half-Heusler HfNiSi was studied in PET-OMat-S (machine-learned potential), where its cell volume V equals 192.0 Å³, its number of formula units Z equals 4 and its volume per atom equals 16.00 Å³. Pd5Ga2Ge (Pbam) was studied in DFT-r2SCAN, where its cell volume V (16 atoms) equals 237.1 Å³. calcium nitride hydride (Ca2NH) (P-3m1) was studied in PET-OMAD-S (machine-learned potential), where its cell volume V equals 62.84 Å³ and its number of atoms in the cell equals 4. Within DFT-PBE, Sc2SSe2 (P-6m2) is found to have a cell volume V of 127.1 Å³, a number of formula units Z of 1 and a volume per atom of 25.43 Å³.